Compound, Space group, System, Method, Remark, Result
tungsten tetrachloride oxide (WOCl4), I4, CB electrons, r2SCAN+SOC, -, max. power factor/τ (T = 300 K) 6.2 ×10¹⁰ W/(m K² s); max. power factor/τ (T = 600 K) 11 ×10¹⁰ W/(m K² s); max. power factor/τ (T = 900 K) 11 ×10¹⁰ W/(m K² s)
Cu2Ti3V(PO4)6, P1, -, r2SCAN+U, -, electric field gradient Vzz at V -7.44 ×10²¹ V/m²; V quadrupolar asymmetry parameter ηQ 0.45; magnitude of the V quadrupole coupling constant 9.36 MHz; frequency of the uppermost V NQR line 1.96 MHz
YbGa4, C2/m, -, DFT-r2SCAN, -, mean Bader effective charge QB of Yb 1.40 e; mean Bader effective charge QB of Ga -0.35 e
α-aluminium oxide, -, nitrogen–chlorine complex (N_O–Cl_O), PBE0, -, "association energy ((Cl_O–N_O)^•• from Cl_O^• + N_O^•, positive if bound) 0.14 eV; association energy ((Cl_O–N_O)^• from Cl_O^• + N_O^×, positive if bound) 0.30 eV; association energy ((Cl_O–N_O)^× from Cl_O^• + N_O′, positive if bound) 0.60 eV"
CaPtCl6, C2/c, -, DFT-HSE06, -, computed direct band gap 3.28 eV; computed band gap with SOC 3.30 eV; computed direct band gap with SOC 3.30 eV
(NH4)2S, Fm-3m, -, r2SCAN+rVV10, -, formation energy relative to the convex hull 0.0 meV atom⁻¹; cohesion energy 3.23 eV atom⁻¹; ρ_calc 1.07 g/cc
monoclinic gallia, -, oxygen–oxygen complex (O_i–O_i), DFT-HSE06, O_i–O_i(-4) may not be converged; shallow levels aren't counted, lowest stable charge state q_min -4 e
CeS2, Pnma, at 600 K, DFT-r2SCAN, -, third- to second-order force ratio F3/F2 in percent at classical thermal displacements 24; 4ph percentage of the scattering rate of heat-carrying modes 9; tunnelling contribution as a percentage of thermal conductivity 16
La3CuSiSe7, P6_3, "silicon-on-copper antisite, under the most favorable growth conditions for the defect", r2SCAN+rVV10 with HSE06 band edges, further charges may be stable, formation energy at the VBM for charge state +3 -1.40 eV; formation energy at the VBM for charge state +2 -1.02 eV; formation energy at the VBM for charge state +1 -0.05 eV; formation energy at the VBM for charge state -1 3.95 eV
ZnNi2AsO6, P1, -, r2SCAN+U, -, electron mass 12° off the c-axis 3.0 m₀; effective mass of electrons at an angle of 14° to the crystallographic a axis 6.6 m₀
YTa2Ru3, P4/mmm, -, DFT-r2SCAN, "metallic, and in good metals electrons carry most of the heat", electronic thermal conductivity LσT at 300 K (Wiedemann–Franz) 13 W/mK; Pugh's ratio B/G 2.14; speed of longitudinal sound waves 4.99 km/s; vt 2.68 km/s; average elastic wave velocity vm 2.99 km/s; Debye temperature θD 345 K; amorphous limit of the lattice thermal conductivity 0.86 W/mK
spinel MgV2O4, Fd-3m, -, DFT-r2SCAN, -, formation energy -2.76 eV atom⁻¹
FePt3, P6_3/mmc, -, DFT-r2SCAN, -, "ωp 4.95 eV; RMS Fermi velocity 4.99 ×10⁵ m/s; λ × ρ0 12.1 ×10⁻¹⁶ Ω m²; minimum plasma frequency 4.66 eV; ωp,max 5.49 eV; resistivity scaling figure of merit ρλ for the best axis 10.1 ×10⁻¹⁶ Ω m²"
Ti2ON2, P1, -, r2SCAN shifted to the HSE06 gap, -, computed excess of the optical onset over the energy gap 0.34 eV; direct absorption edge (α = 10 μm⁻¹) 2.98 eV; direct absorption coefficient at 589 nm 0.16 per μm; ideal solar cell efficiency for a 0.5 μm thick absorber with direct absorption only 13.8 %
RuZn2Ga, P2_1/m, -, DFT-r2SCAN, -, elastic modulus c11 213 GPa; elastic modulus c12 125 GPa; elastic modulus c13 73.1 GPa; elastic modulus c22 257 GPa; elastic modulus c23 101 GPa; elastic modulus c33 286 GPa
SrCa3Mg8, R3m, -, DFT-r2SCAN, -, electric field gradient Vzz at Sr -0.35 ×10²¹ V/m²; Sr quadrupolar asymmetry parameter ηQ 0.00; magnitude of the Sr quadrupole coupling constant 2.61 MHz; frequency of the uppermost Sr NQR line 0.435 MHz